* F₆MnPt in R3̄: HISS volume of the conventional unit cell (hexagonal axes) 343.6 Å³, number of formula units Z 3, volume per atom 14.32 Å³
* Bi₄CdSr₄Zn in Cm: vdW-DF-cx unit cell volume (20 atoms) 668.9 Å³, volume per atom 33.44 Å³
* CdO₂Zn in R3m: r²SCAN+rVV10 conventional cell volume (hexagonal axes) 329.5 Å³, number of formula units Z 6
* Fe₃Ni₂ in C2/m: MACE-MPA-0 (machine-learned potential) unit cell volume (10 atoms) 115.8 Å³
* AsNZnZr in Pmmn: r2SCAN volume of the conventional unit cell 141.7 Å³, number of atoms in the cell 8
* OTa in R3̄m: vdW-DF2 conventional cell volume (hexagonal axes) 72.09 Å³, number of formula units Z 3
* GeSi₄ in R3̄m: MACE-MPA-0 (machine-learned potential) unit cell volume (hexagonal axes) 628.5 Å³, number of formula units Z 6, volume per atom 20.95 Å³
* OSr₂Te in P4/nmm: HSE06 volume of the conventional unit cell (8 atoms) 218.0 Å³
* FeO₄V in F4̄3m: r²SCAN+U cell volume 554.4 Å³, number of atoms in the cell 24
* Ca₃HfO₆Pb in R3̄c: r2SCAN cell volume V (hexagonal axes, Z = 6) 943.1 Å³
* Ba₂F₂O in Ibam: r2SCAN volume of the conventional unit cell 442.6 Å³, number of formula units Z 4, volume per atom 22.13 Å³
* Ag₂Cs₃HO₁₄P₄ in P1̄: r2SCAN cell volume V (24 atoms) 408.7 Å³
* C₅H₅FBrN in P2₁/m: HSE06+D3 unit-cell volume (26 atoms) 325.4 Å³
* CaO₃Pt in P6₃mc: r²SCAN+rVV10 volume of the conventional unit cell 137.7 Å³, number of formula units Z 2
* AgAs₂₄Ga₃₁Sb₈ in R3m: r2SCAN cell volume (hexagonal axes, 192 atoms) 4660 Å³
* B₂CCo₂Sc in I4/mmm: r2SCAN cell volume V (Z = 2) 119.4 Å³
* CuNb₂S₄ in P3m1: r²SCAN+rVV10 cell volume 124.2 Å³, number of atoms in the cell 7
* γ-BrCu in F4̄3m: PET-OMAD-S (machine-learned potential) cell volume V 174.4 Å³, number of atoms in the cell 8
* rock-salt ScSb in Fm-3m: PBEsol unit cell volume (8 atoms) 195.4 Å³, volume per atom 24.43 Å³
* AlFe₃Li₄Mn₈O₁₆ in Pm: r²SCAN+U volume of the conventional unit cell 386.9 Å³, number of atoms in the cell 32, volume per atom 12.09 Å³
* Ir₃Si₅Th₂ in Ibam: PBE unit cell volume (Z = 4) 699.2 Å³
* Ag₂AlBSe₄ in I4̄: PBE0 conventional cell volume (16 atoms) 349.4 Å³
* Co₄Ru in I4/m: PBEsol conventional cell volume 107.3 Å³, number of atoms in the cell 10
* Au2Sb in P63/mmc: PBEsol volume of the unit cell (6 atoms) 127.5 Å³